DFT results

* zinc-blende GeSi, Ge-site K (K_Ge), in the growth that favours it most: r2SCAN with HSE06 band edges formation energy with Fermi level in mid gap 5.14 eV
* orthorhombic Ca1 Cu4 O8 Sr2 (Cmmm): r2SCAN volume 12.6 Å³ per atom
* cubic Mo1 Nb2 Ti1(110) surface (F-43m), 4.5 Å film: LDA density of states within about 0.2 eV of the Fermi level 1.530 states/eV per atom
* Ca2AlVO6 (C2/m): r2SCAN shifted to the HSE06 gap refractive index at long wavelengths 2.34, electronic permittivity 5.47, refractive index at 589 nm 2.52, birefringence at long wavelengths 0.009, birefringence at 589 nm 0.017, Abbe number 8.1
* monoclinic Br4 In1 K1 Zn1 (P21/m): r2SCAN+rVV10 energy above hull 9 meV/atom, cohesive energy 2.82 eV/atom, density 4.03 g/cm³
* rhombohedral Au2 Sb1 Si1 (R3m), on the lattice of Au2GaSb: PBEsol phonon-limited resistivity at 300 K 30.5 μΩ cm
* triclinic Ir1 O9 P3 (P-1), electrons as charge carriers: r2SCAN+SOC highest power factor over relaxation time (300 K) 6.3 ×10¹⁰ W/(m K² s)
* triclinic Fe1 H4 K1 O14 P4 (P-1): r2SCAN+U+rVV10 isochoric specific heat at 298 K 0.752 J/(g K)